Calculated properties

formula & symmetry & method & result \\
\hline
CuNbZr & P4/nmm & r2SCAN & cell volume V 105.0 Å³; number of atoms in the cell 6 \\
Ge$_2$HLaMn$_2$ & I4mm & r2SCAN & cell volume V 202.0 Å³; number of formula units Z 2 \\
C$_3$Hf$_2$Zr & P-3m1 & r2SCAN & cell volume V (6 atoms) 76.14 Å³; volume per atom 12.69 Å³ \\
AgAu$_2$Y & P4/mmm & optB86b-vdW & cell volume V 80.50 Å³; number of atoms in the cell 4; volume per atom 20.13 Å³ \\
TaIr2Ga & I4/mmm & MS1 & cell volume V (Z = 2) 118.1 Å³ \\
BAlAsBi & P3m1 & PBEsol & cell volume V 87.00 Å³; number of atoms in the cell 4 \\
Zn2SSe & R3m & PBEsol+U & cell volume V (hexagonal axes) 243.6 Å³; number of formula units Z 3; volume per atom 20.30 Å³ \\
C$_4$CuIr & Cmmm & SevenNet-l3i5 (machine-learned potential) & cell volume V 131.5 Å³; number of atoms in the cell 12 \\
GaLiO$_2$ & P4/mmm & PBEsol & cell volume V (Z = 1) 33.27 Å³ \\
BaMn$_2$O$_{10}$Si$_2$Ti & P2$_1$/m & r2SCAN+U & cell volume V (32 atoms) 404.8 Å³ \\
delafossite CuO$_2$Y & R-3m & PBEsol & cell volume V (hexagonal axes, 12 atoms) 180.6 Å³ \\
LaMgNi$_2$ & P6$_3$/mmc & r2SCAN & cell volume V (Z = 2) 156.3 Å³; volume per atom 19.54 Å³ \\